Computed values

When ScTiCo4Al2 (space group #123) is calculated with r2SCAN meta-GGA, the scandium 3d occupation number per atom is 2.1, the barycentre of the filled part of the Sc 3d band referenced to the Fermi energy is -2.21 eV, the titanium 3d occupation number per atom is 2.9, the barycentre of the filled part of the Ti 3d band referenced to the Fermi energy is -2.19 eV, the cobalt 3d occupation number per atom is 7.9 and the barycentre of the filled part of the Co 3d band referenced to the Fermi energy is -1.87 eV. When RbAgI2 (space group #63) is calculated with r2SCAN+rVV10, the rubidium 4p occupation number per atom is 6.0, the Rb 4p-band center vs. VBM (occupied states) is -10.49 eV, the silver 4d occupation number per atom is 9.9, the Ag 4d-band center vs. VBM (occupied states) is -2.93 eV, the iodine 5p occupation number per atom is 5.6 and the I 5p-band center vs. VBM (occupied states) is -1.86 eV.